Simulation summary

LuAl3(BO3)4 (R32) / r²SCAN / formation energy from the elements: -3.07 eV/atom
BaAu₃GaS₄ (P2₁2₁2₁, No. 19) / r²SCAN / formation energy from the elements: -0.87 eV/atom